Calculated properties

## La2Au2Sb in P4/mbm
r2SCAN+rVV10 results
N(EF) including spin-orbit coupling: 0.47 per eV per atom

## GaFeTa₆ in Pm3̄
DFT (r2SCAN) results
N(EF) including spin-orbit coupling: 0.77 per eV per atom

## KCoTaSe3 in P21/m
DFT (r2SCAN) results
N(EF) including spin-orbit coupling: 0.14 per eV per atom

## Sc2Pt2Zn3 in C2/m
DFT (r2SCAN) results
N(EF) including spin-orbit coupling: 0.51 per eV per atom
E_coh (SOC): 4.09 eV atom⁻¹

## Au₄LaGe in Cmcm
DFT (r2SCAN) results
N(EF) including spin-orbit coupling: 0.32 per eV per atom

## ZnY₆Sb₂ in P6̄2m
r2SCAN+rVV10 results
N(EF) including spin-orbit coupling: 0.40 per eV per atom

## HfMnRuIr in F-43m
DFT (r2SCAN) results
N(EF) including spin-orbit coupling: 0.90 per eV per atom
E_coh (SOC): 6.08 eV atom⁻¹

## CoFe₃Ta₂ in R3̄m
DFT (r2SCAN) results
N(EF) including spin-orbit coupling: 0.66 per eV per atom
E_coh (SOC): 5.66 eV atom⁻¹